formula; symmetry; functional; result
Sc3Ti3In2; Amm2; PBEsol; "unit cell volume 315.9 Å³; number of atoms in the cell 16"
Ca2YHfP4; P2/m; r²SCAN; "unit cell volume 179.0 Å³; number of atoms in the cell 8"
HfNbCN; I4_1md; optB88-vdW; "unit cell volume (16 atoms) 185.5 Å³; volume per atom 11.60 Å³"
MoSeTe; Pm; PET-OMAD-S+D3(BJ) (machine-learned potential); "cell volume 126.0 Å³; number of formula units Z 2"
rock-salt TiN; Fm-3m; r²SCAN; "unit cell volume 75.84 Å³; number of atoms in the cell 8; volume per atom 9.480 Å³"
LiCa2H4; I4/mmm; r²SCAN; "unit cell volume 163.2 Å³; number of formula units Z 2"
wolframite-type nickel molybdate; P2/c; r2SCAN+rVV10; "unit cell volume 124.6 Å³; number of atoms in the cell 12"
BiIn2Te2; P-3m1; r2SCAN+rVV10; unit cell volume (Z = 2) 365.3 Å³
SrCaAgMg; Pm; PET-MAD-S 1.6 (machine-learned potential); unit cell volume (Z = 2) 261.0 Å³
AuGa4; I4/mmm; r²SCAN; "unit cell volume (10 atoms) 191.6 Å³; volume per atom 19.16 Å³"
Pd2AuIn2; Cmc2_1; r²SCAN; cell volume (Z = 4) 361.6 Å³
TiSiO4 (titanium orthosilicate); Cmmm; r²SCAN; "unit-cell volume (12 atoms) 109.3 Å³; volume per atom 9.105 Å³"